DFT results

Cu2NiSiO5 (C2/c)
functional: r2SCAN+U
volume of the conventional unit cell (Z = 4): 378.7 Å³

V2B3 (Cmcm)
functional: r2SCAN
unit cell volume (Z = 4): 164.6 Å³

Bi2SSe2 (R3m)
functional: r2SCAN+D3(BJ)
volume of the conventional unit cell (hexagonal axes): 420.0 Å³
number of atoms in the cell: 15

Bi2MnS4 (P-1)
functional: PBE
unit-cell volume: 341.0 Å³
number of atoms in the cell: 14
volume per atom: 24.36 Å³

WO3 (Cmcm)
functional: LDA
volume of the unit cell (16 atoms): 218.1 Å³

Nd3Fe4Ni9B2 (P6/mmm)
functional: PBE
cell volume: 244.8 Å³
number of atoms in the cell: 18
volume per atom: 13.60 Å³

Ba2ScSe4 (I4/mmm)
functional: r2SCAN
unit cell volume: 438.1 Å³
number of formula units Z: 2

MgZr2Ag (P4mm)
functional: r2SCAN
unit cell volume: 84.96 Å³
number of atoms in the cell: 4

A15 Cr3Si
functional: optB88-vdW
cell volume V: 91.68 Å³
number of atoms in the cell: 8
volume per atom: 11.46 Å³

Y3SbO4 (P4/mmm)
functional: PBE
volume of the conventional unit cell: 149.9 Å³
number of formula units Z: 1
volume per atom: 18.74 Å³

rock-salt LuSe
functional: PBE
volume of the unit cell: 179.2 Å³
number of atoms in the cell: 8
volume per atom: 22.40 Å³

RhPtGe2 (P2_1/m)
functional: r2SCAN
unit cell volume (Z = 2): 125.9 Å³
volume per atom: 15.74 Å³